DFT results

Calculations on Tm vacancy in Tm2Ti2O7 (Fd-3m) with HSE06 (remark: further charges may be stable; 4f levels left out) yield a transition level above valence band (+3/+2) of 0.97 eV, a transition level below conduction band (+3/+2) of 3.44 eV, a transition level above valence band (+2/0) of 1.07 eV, a transition level below conduction band (+2/0) of 3.34 eV, a transition level above valence band (0/-3) of 1.10 eV and a transition level below conduction band (0/-3) of 3.31 eV.

With r2SCAN+rVV10 with HSE06 band edges, we obtain for F on Se's site in cinnabar-type HgSe (P3221) a transition level above valence band (+1/-1) of 0.94 eV and a transition level below conduction band (+1/-1) of 0.48 eV.

Calculations on C on O's site in rhombohedral Ca3SiO5 (R3m) (site 9b at 0.12 0.88 0.46) with HSE06 (remark: The perfect crystal gains by a distortion that a defect or a carrier set off in another calculation, so it is probably unstable at 0 K, and these numbers are for the undistorted form) yield a transition level above valence band (-1/-2) of 3.79 eV and a transition level below conduction band (-1/-2) of 1.03 eV.

With r2SCAN with HSE06 band edges, we obtain for a Vac_Ga center in GaVO4 (Cmcm) (remark: further charges may be stable) a transition level above valence band (+2/+1) of 0.64 eV, a transition level below conduction band (+2/+1) of 4.12 eV, a transition level above valence band (+1/0) of 0.96 eV, a transition level below conduction band (+1/0) of 3.80 eV, a transition level above valence band (0/-1) of 1.37 eV and a transition level below conduction band (0/-1) of 3.40 eV.

Calculations on a N_O center in Ca2Ge3O8 (C2/m) (lattice site 4i, frac. coords [0.1, 0, 0.4]) with HSE06 (remark: further charges may be stable) yield a transition level above valence band (0/-1) of 1.99 eV and a transition level below conduction band (0/-1) of 3.07 eV.

With r²SCAN, we obtain for a V_O-Nb_Sn pair in rutile SnO2 (P42/mnm) a transition level above valence band (+3/+1) of 1.32 eV.

With DD-RSH-CAM, we obtain for Ba vacancy in RbBaScSi3O9 (P21/c) (remark: further charges may be stable) a transition level above valence band (0/-1) of 1.97 eV, a transition level below conduction band (0/-1) of 6.75 eV, a transition level above valence band (-1/-2) of 2.93 eV and a transition level below conduction band (-1/-2) of 5.78 eV.

Calculations on a V_Mg center in MgBeSi2P4 (I-4) with DD-RSH-CAM (remark: further charges may be stable) yield a transition level above valence band (0/-1) of 0.81 eV, a transition level below conduction band (0/-1) of 1.28 eV, a transition level above valence band (-1/-2) of 1.30 eV and a transition level below conduction band (-1/-2) of 0.79 eV.

Calculations on a H_i center in BS2 (P21/c) with HSE06 yield a transition level above valence band (+1/-1) of 1.31 eV and a transition level below conduction band (+1/-1) of 1.96 eV.

Calculations on a Ge_As center in Ba3As2P4O16 (C2/c) with HSE06 yield a transition level above valence band (+1/-1) of 2.50 eV and a transition level below conduction band (+1/-1) of 3.66 eV.

Calculations on a V_O center in CsScMo2O8 (P-3m1) (lattice site 6i, frac. coords [0.17, 0.83, 0.35]) with DD-RSH-CAM (remark: further charges may be stable) yield a transition level above valence band (+2/+1) of 4.06 eV, a transition level below conduction band (+2/+1) of 3.55 eV, a transition level above valence band (+1/0) of 6.14 eV and a transition level below conduction band (+1/0) of 1.47 eV.

With r2SCAN with HSE06 band edges, we obtain for a N_O center in Sr6Pd5O15 (C2) (Wyckoff position 2b at (0, 0.32, 0.5)) a transition level above valence band (+1/0) of 0.01 eV, a transition level below conduction band (+1/0) of 2.54 eV, a transition level above valence band (0/-1) of 1.30 eV and a transition level below conduction band (0/-1) of 1.25 eV.

Calculations on a Mg_Si-Al_Si pair in alpha-quartz SiO2 (P3221) with r²SCAN (remark: Al_Si–Mg_Si(-3) may not be converged) yield a transition level above valence band (-2/-3) of 4.02 eV.

Calculations on Ge on La's site next to interstitial H in hexagonal La2O3 (P-3m1) with PBE0 (remark: the host may rearrange around Ge_La–H_i(0); the host may rearrange around Ge_La–H_i(-2)) yield a transition level above valence band (0/-2) of 4.14 eV.

Calculations on a V_As center in ZnSnSbAs (Cc) with r2SCAN+rVV10 with HSE06 band edges yield a transition level above valence band (0/-1) of 0.01 eV and a transition level below conduction band (0/-1) of 0.50 eV.

With r2SCAN with HSE06 band edges, we obtain for a H_i center in Ca5P8 (C2/m) a transition level above valence band (+1/-1) of 1.43 eV and a transition level below conduction band (+1/-1) of 0.45 eV.

With DD-RSH-CAM, we obtain for a Mg_Zn center in ordered Mg0.75Zn0.25Se (P-43m) (remark: further charges may be stable) a transition level above valence band (+2/0) of 0.11 eV and a transition level below conduction band (+2/0) of 4.01 eV.

Calculations on a H_i center in Sr2Ge3O8 (C2/m) with HSE06 yield a transition level above valence band (+1/-1) of 3.87 eV and a transition level below conduction band (+1/-1) of 0.80 eV.

Calculations on Si on Ga's site in CuGa3As2Se2 (P-4m2) (site 1d at 0 0 0.5) with HSE06 yield a transition level above valence band (+1/0) of 0.97 eV and a transition level below conduction band (+1/0) of 0.00 eV.

With HSE06, we obtain for a P_Si center in beta-Si3N4 a transition level above valence band (+1/-1) of 4.02 eV and a transition level below conduction band (+1/-1) of 1.76 eV.

Calculations on a Ti_Zr-Mg_Zr pair in monoclinic ZrO2 (P21/c) with HSE06 (remark: the host may rearrange around Mg_Zr–Ti_Zr(+2); the host may rearrange around Mg_Zr–Ti_Zr(+1)) yield a transition level above valence band (+2/+1) of 0.26 eV and a transition level below conduction band (+2/+1) of 4.95 eV.

Calculations on O vacancy in Sr2CoTaO6 (Fm-3m) with r2SCAN with HSE06 band edges (remark: further charges may be stable) yield a transition level above valence band (+2/+1) of 1.87 eV, a transition level below conduction band (+2/+1) of 2.11 eV, a transition level above valence band (+1/0) of 3.08 eV and a transition level below conduction band (+1/0) of 0.90 eV.

Calculations on a F_i center in K2LiGaF6 (Fm-3m) with HSE06 yield a transition level above valence band (+1/0) of 1.15 eV, a transition level below conduction band (+1/0) of 7.88 eV, a transition level above valence band (0/-1) of 3.46 eV and a transition level below conduction band (0/-1) of 5.57 eV.

Calculations on Li on Mg's site in Mg3N2 (Ia-3) with r2SCAN with HSE06 band edges (remark: further charges may be stable) yield a transition level above valence band (0/-1) of 0.88 eV and a transition level below conduction band (0/-1) of 1.88 eV.